First-principles data

Calculations on SrCaBi (space group P4/nmm) with HSE06 hybrid DFT yield a maximum absolute local magnetic moment on Ca (atomic-sphere integration) of 0.22 μ_B and a maximum absolute local magnetic moment on Sr (atomic-sphere integration) of 0.12 μ_B.
With HSE06 hybrid DFT, we obtain for TiVO4 (space group C2/m) a maximum absolute local magnetic moment on V (atomic-sphere integration) of 0.72 μ_B.
With HSE06 hybrid DFT, we obtain for Sr2Mn(CO3)F5 (space group P2_1/c) a maximum absolute local magnetic moment on Mn (atomic-sphere integration) of 3.33 μ_B.
With HSE06 hybrid DFT, we obtain for BaAg(SeO3)2 (space group C2/c) a maximum absolute local magnetic moment on Ag (atomic-sphere integration) of 0.49 μ_B and a maximum absolute local magnetic moment on O (atomic-sphere integration) of 0.11 μ_B.
Calculations on LiCdNp2O8 (space group C2/m) with HSE06 hybrid DFT yield a maximum absolute local magnetic moment on Np (atomic-sphere integration) of 0.89 μ_B.
Calculations on NiCo(PO4)2 (space group P2_1/m) with HSE06 hybrid DFT yield a maximum absolute local magnetic moment on Co (atomic-sphere integration) of 3.11 μ_B and a maximum absolute local magnetic moment on Ni (atomic-sphere integration) of 1.07 μ_B.
Calculations on C9H10Cl2CuN2 (space group P-1) with HSE06 hybrid DFT yield a maximum absolute local magnetic moment on Cu (atomic-sphere integration) of 0.68 μ_B.
With HSE06 hybrid DFT, we obtain for AgNiSe2 (space group P6_3/mmc) a maximum absolute local magnetic moment on Ni (atomic-sphere integration) of 1.15 μ_B.
With HSE06 hybrid DFT, we obtain for Sr5BiNi2O10 (space group I4/mmm) a maximum absolute local magnetic moment on Ni (atomic-sphere integration) of 1.01 μ_B and a maximum absolute local magnetic moment on O (atomic-sphere integration) of 0.17 μ_B.
Calculations on Ra2NiPaO6 (space group Fm-3m) with HSE06 hybrid DFT yield a maximum absolute local magnetic moment on Ni (atomic-sphere integration) of 1.44 μ_B.
Calculations on KCaMoCl6 (space group P-31c) with HSE06 hybrid DFT yield a maximum absolute local magnetic moment on Mo (atomic-sphere integration) of 2.13 μ_B.
Calculations on Zn2Fe(PO4)2 (space group P-1) with HSE06 hybrid DFT yield a maximum absolute local magnetic moment on Fe (atomic-sphere integration) of 3.54 μ_B.
Calculations on Cr2VI6 (space group C2/m) with HSE06 hybrid DFT yield a maximum absolute local magnetic moment on Cr (atomic-sphere integration) of 3.73 μ_B and a maximum absolute local magnetic moment on V (atomic-sphere integration) of 2.69 μ_B.
With HSE06 hybrid DFT, we obtain for Ba2YNi3O7 (space group Pmmm) a maximum absolute local magnetic moment on Ni (atomic-sphere integration) of 1.55 μ_B and a maximum absolute local magnetic moment on O (atomic-sphere integration) of 0.11 μ_B.
With HSE06 hybrid DFT, we obtain for Rb2HgF5 (space group C2/c) a maximum absolute local magnetic moment on Hg (atomic-sphere integration) of 0.36 μ_B and a maximum absolute local magnetic moment on F (atomic-sphere integration) of 0.17 μ_B.
Calculations on K2TaCl6 (space group I4/mmm) with HSE06 hybrid DFT yield a maximum absolute local magnetic moment on Ta (atomic-sphere integration) of 0.54 μ_B.